{"compound": "Co5Ge3", "space_group": "Cmmm, #65", "method": "PBEsol", "unit cell volume [Å³]": 179.0, "number of atoms in the cell": 16}
{"compound": "YCo2P2", "space_group": "P4/nmm, #129", "method": "r2SCAN", "unit cell volume (Z = 2) [Å³]": 137.4, "volume per atom [Å³]": 13.74}